{"formula": "Sr8Be2GeSi5O16(BO3)4", "sg": "P2", "xc": "r2SCAN meta-GGA", "high-frequency dielectric constant ε_∞": 2.86, "min ω_opt(Γ) [cm^-1]": 79, "highest zone-centre vibrational frequency including the LO shift [cm^-1]": 1426}
{"formula": "Pb3(SeO3)2I2", "sg": "C2/c", "xc": "r2SCAN meta-GGA", "high-frequency dielectric constant ε_∞": 4.87, "ionic part of the relative permittivity": 19.2, "n": 2.21, "linear birefringence": 0.241, "below-gap reflectance": 0.142, "optical polarizability [Å³ per formula unit]": 38.4}
{"formula": "tetragonal strontium calcium manganese oxide Sr3CaMn2O8", "sg": "#99", "xc": "HSE06 hybrid DFT", "high-frequency dielectric constant ε_∞": 4.97, "n": 2.23, "linear birefringence": 0.064, "below-gap reflectance": 0.145, "optical polarizability [Å³ per formula unit]": 23.8}
{"formula": "monoclinic CrSn(SO4)2", "sg": "#12", "xc": "HSE06 hybrid DFT", "high-frequency dielectric constant ε_∞": 3.10, "n": 1.76, "linear birefringence": 0.027, "below-gap reflectance": 0.076, "optical polarizability [Å³ per formula unit]": 15.9}
{"formula": "perovskite RbVF3", "xc": "HSE06 hybrid DFT", "high-frequency dielectric constant ε_∞": 2.35, "n": 1.53, "linear birefringence": 0.000, "below-gap reflectance": 0.044, "optical polarizability [Å³ per formula unit]": 5.43}
{"formula": "monoclinic potassium sodium thorium oxide K3NaTh2O6", "sg": "#15", "xc": "r2SCAN meta-GGA", "high-frequency dielectric constant ε_∞": 3.19, "ionic part of the relative permittivity": 9.50, "n": 1.79, "linear birefringence": 0.118, "below-gap reflectance": 0.080, "optical polarizability [Å³ per formula unit]": 21.5}
{"formula": "orthorhombic tantalum oxide Ta2O5", "sg": "#59", "xc": "HSE06 hybrid DFT", "high-frequency dielectric constant ε_∞": 4.36, "n": 2.09, "linear birefringence": 0.259, "below-gap reflectance": 0.124, "optical polarizability [Å³ per formula unit]": 12.2, "experiment": "Ta2O5 (phase not stated): electronic permittivity 4.84 (from refractive index squared), refractive index 2.28 (at 400 nm)"}
{"formula": "Zr2RuPdSb2", "sg": "I-42d", "xc": "HSE06 hybrid DFT", "high-frequency dielectric constant ε_∞": 15.5, "n": 3.93, "linear birefringence": 0.026, "below-gap reflectance": 0.353, "optical polarizability [Å³ per formula unit]": 25.1}
{"formula": "orthorhombic Bi2OSe2", "sg": "#36", "xc": "r²SCAN and r²SCAN+rVV10", "high-frequency dielectric constant ε_∞": 12.2, "ionic part of the relative permittivity": 52.8, "n": 3.50, "linear birefringence": 0.475, "below-gap reflectance": 0.308, "optical polarizability [Å³ per formula unit]": 23.1}
{"formula": "NiCoMnF6", "sg": "P42nm", "xc": "r²SCAN+U and HSE06", "high-frequency dielectric constant ε_∞": 2.39, "ionic part of the relative permittivity": 3.54, "n": 1.55, "linear birefringence": 0.026, "below-gap reflectance": 0.046, "optical polarizability [Å³ per formula unit]": 8.15}
{"formula": "orthorhombic CrGeON", "sg": "#26", "xc": "HSE06 hybrid DFT", "high-frequency dielectric constant ε_∞": 9.37, "n": 3.06, "linear birefringence": 1.533, "below-gap reflectance": 0.258, "optical polarizability [Å³ per formula unit]": 9.54}
{"formula": "CoCr2Se3S", "sg": "Cm", "xc": "r²SCAN and HSE06", "high-frequency dielectric constant ε_∞": 10.9, "ionic part of the relative permittivity": 4.96, "n": 3.31, "linear birefringence": 0.302, "below-gap reflectance": 0.287, "optical polarizability [Å³ per formula unit]": 23.6}
{"formula": "orthorhombic yttrium indium chloride Y2InCl7", "sg": "#62", "xc": "r²SCAN and r²SCAN+rVV10", "remark": "has imaginary modes", "high-frequency dielectric constant ε_∞": 3.51, "n": 1.87, "linear birefringence": 0.065, "below-gap reflectance": 0.092, "optical polarizability [Å³ per formula unit]": 29.3, "ω_LO,max [cm^-1]": 299}
{"formula": "γ-CuI", "xc": "r2SCAN meta-GGA", "high-frequency dielectric constant ε_∞": 5.70, "experiment": "electronic permittivity 5.5 (zincblende)"}
{"formula": "tetragonal barium chromium molybdenum oxide Ba2CrMoO6", "sg": "#139", "xc": "HSE06 hybrid DFT", "high-frequency dielectric constant ε_∞": 5.45, "n": 2.33, "linear birefringence": 0.027, "below-gap reflectance": 0.160, "optical polarizability [Å³ per formula unit]": 18.4}
{"formula": "tetragonal NbP2S8", "sg": "#118", "xc": "HSE06 hybrid DFT", "high-frequency dielectric constant ε_∞": 4.64, "n": 2.15, "linear birefringence": 0.340, "below-gap reflectance": 0.134, "optical polarizability [Å³ per formula unit]": 36.6}
{"formula": "orthorhombic Sc2Mo3O12", "xc": "HSE06 hybrid DFT", "high-frequency dielectric constant ε_∞": 2.95, "min ω_opt(Γ) [cm^-1]": 43, "highest zone-centre vibrational frequency including the LO shift [cm^-1]": 1034}
{"formula": "Ca4TiSn3Si4O20", "sg": "P-1", "xc": "r2SCAN meta-GGA", "high-frequency dielectric constant ε_∞": 3.39, "ionic part of the relative permittivity": 11.7, "n": 1.84, "linear birefringence": 0.054, "below-gap reflectance": 0.088, "optical polarizability [Å³ per formula unit]": 40.8}
{"formula": "barite-type BaCrO4", "xc": "r2SCAN meta-GGA", "remark": "has imaginary modes", "high-frequency dielectric constant ε_∞": 3.44, "n": 1.86, "linear birefringence": 0.008, "below-gap reflectance": 0.090, "optical polarizability [Å³ per formula unit]": 9.90, "ω_LO,max [cm^-1]": 1015, "experiment": "refractive index 1.96 (hashemite, at 589 nm, orthorhombic)"}
{"formula": "phenacite (Be2SiO4)", "xc": "HSE06 hybrid DFT", "high-frequency dielectric constant ε_∞": 2.71, "n": 1.65, "linear birefringence": 0.015, "below-gap reflectance": 0.060, "optical polarizability [Å³ per formula unit]": 5.34, "experiment": "refractive index 1.654 (phenacite, at 589 nm, single listed index), size of the birefringence 0.016 (phenakite, single crystal, at 589 nm)"}
{"formula": "C4H6BCrF5N2", "sg": "C2/c", "xc": "HSE06 hybrid DFT", "high-frequency dielectric constant ε_∞": 2.20, "n": 1.48, "linear birefringence": 0.171, "below-gap reflectance": 0.038, "optical polarizability [Å³ per formula unit]": 13.9}
{"formula": "AgFeF4", "sg": "Pmna", "xc": "r²SCAN+U and HSE06", "remark": "has imaginary modes", "high-frequency dielectric constant ε_∞": 2.76, "n": 1.66, "linear birefringence": 0.073, "below-gap reflectance": 0.062, "optical polarizability [Å³ per formula unit]": 7.16, "ω_LO,max [cm^-1]": 648}
{"formula": "orthorhombic calcium magnesium tungsten nitride Ca2MgWN4", "sg": "#31", "xc": "HSE06 hybrid DFT", "high-frequency dielectric constant ε_∞": 4.47, "n": 2.11, "linear birefringence": 0.054, "below-gap reflectance": 0.128, "optical polarizability [Å³ per formula unit]": 15.8}
{"formula": "CsP7", "sg": "Pbcm", "xc": "r²SCAN and r²SCAN+rVV10", "high-frequency dielectric constant ε_∞": 5.73, "ionic part of the relative permittivity": 1.90, "n": 2.39, "linear birefringence": 0.474, "below-gap reflectance": 0.169, "optical polarizability [Å³ per formula unit]": 30.5}